[r2SCAN meta-GGA] Cu3Pd4V2 in C2/m: cell volume V = 244.1 Å³, number of formula units Z = 2
[PET-OMATPES (a learned potential that was trained on r2SCAN), at its own relaxed structure and not DFT's] AlSb in F-43m: unit cell volume (Z = 4) = 236.2 Å³
[r2SCAN+rVV10] Cl4FrH2Rb in I422: unit-cell volume (16 atoms) = 454.4 Å³
[PET-OMat-S (machine-learned potential)] B2Fe3Ho in P6/mmm: cell volume V = 67.08 Å³, number of formula units Z = 1
[PET-MAD-S 1.6 (machine-learned potential)] ordered In0.1Ga0.1Al0.8Sb in Cm: conventional cell volume = 1199 Å³, number of atoms in the cell = 40
[DFT-LDA] ordered GaTe0.25Se0.25S0.5 in P3m1: volume of the unit cell = 187.5 Å³, number of atoms in the cell = 8, volume per atom = 23.43 Å³
[optB86b-vdW] BF2N2P in Pc: cell volume V = 128.6 Å³, number of atoms in the cell = 12
[DFT (PBEsol)] Na2AgAsTe4 in I-4: cell volume = 502.3 Å³, number of formula units Z = 2, volume per atom = 31.40 Å³
[r2SCAN meta-GGA] Ni5PSi in P4/mmm: unit-cell volume (Z = 1) = 76.37 Å³
[r2SCAN+rVV10] AgIn2LiTe4 in I-4: volume of the unit cell = 528.0 Å³, number of atoms in the cell = 16, volume per atom = 33.00 Å³
[r2SCAN meta-GGA] BaCa2O4Sr in Cmmm: cell volume V = 267.9 Å³, number of formula units Z = 2, volume per atom = 16.74 Å³
[MACE-MPA-0 (machine-learned potential)] AgBeCuGeTe4 in I-4: unit cell volume = 448.6 Å³, number of atoms in the cell = 16
[DFT (PBEsol)] AgCaCuLa in F-43m: unit cell volume (16 atoms) = 381.2 Å³
[r2SCAN meta-GGA] KMn2CuAs2 in I4/mmm: unit-cell volume (Z = 2) = 276.0 Å³
[r2SCAN+rVV10] Ga2PSe in R3m: unit cell volume (hexagonal axes, Z = 6) = 534.2 Å³
[r2SCAN meta-GGA] Fe4LaSi4Sr in P4/mmm: cell volume V = 173.7 Å³, number of atoms in the cell = 10